Mg-Pd-In compound MgPd₆In₃ [P2₁/m]; r2SCAN; formation energy per atom -0.58 eV per atom
Fe-Al compound Fe₂Al [P3̄m1]; r2SCAN; formation energy per atom -0.23 eV per atom
potassium silver gold selenide (KAgAu₂Se₂) [C2/m]; PET-OMat-S (machine-learned potential); formation energy per atom -0.46 eV per atom
calcium zirconium nickel antimonide (CaZrNi₂Sb₂) [R3m]; r2SCAN; formation energy per atom -0.81 eV per atom
Li₄Mg₂GeSi₃Te₄S₈ [P1]; r2SCAN; formation energy per atom -0.94 eV per atom
aluminum plutonium fluoride (AlPuF₆) [Fm3̄m]; r²SCAN+U; formation energy per atom -3.96 eV per atom
Fe-Pd-Sn compound Fe₂Pd₈Sn [C2/m]; r2SCAN; formation energy per atom -0.26 eV per atom
vanadium fluorophosphate [P1̄]; r²SCAN+U; formation energy per atom -2.58 eV per atom
erbium iron carbide (Er₂FeC₄) [Ibam]; r2SCAN; formation energy per atom -0.39 eV per atom
Pb2In2STe4 [P-3m1]; r²SCAN+rVV10; formation energy per atom -0.46 eV per atom
NaIn2NpCl6 [C2/m]; r²SCAN+rVV10; formation energy per atom -1.78 eV per atom
Cu-Au-Zn compound CuAu₂Zn₄ [R3̄m]; r2SCAN; formation energy per atom -0.18 eV per atom
AgBiTeSe [R3m]; PBEsol; formation energy per atom -0.19 eV per atom
Pt3Ge [I4/mcm]; r2SCAN; formation energy per atom -0.31 eV per atom
tantalum platinum nitride (Ta₃PtN) [Pmmm]; r2SCAN; formation energy per atom -0.68 eV per atom
AgCuCdSiS4 [I-4]; r2SCAN; formation energy per atom -0.60 eV per atom
zinc aluminate spinel; r2SCAN; formation energy per atom -2.90 eV per atom; vs experiment: formation enthalpy -2067 kJ/mol (cubic)
lead ytterbium fluoride (PbYbF₇) [P2₁]; r2SCAN; formation energy per atom -2.99 eV per atom
Gd₂O₂(SeO₄) [I4̄2m]; r2SCAN; formation energy per atom -2.44 eV per atom
Zr₄P₃N [Pm3̄m]; PET-OMAD-S (machine-learned potential); formation energy per atom -1.34 eV per atom
Nb-Pd-Al compound NbPd₂Al [P6₃/mmc]; r2SCAN; formation energy per atom -0.50 eV per atom
HfTi₃Br₁₀I₂ [Cm]; rVV10; formation energy per atom -1.48 eV per atom
In2BiSe [I41/amd]; r²SCAN+rVV10; formation energy per atom -0.30 eV per atom
Mg-Sc-Ti compound MgSc₂Ti [P4/mmm]; LDA; formation energy per atom 0.00 eV per atom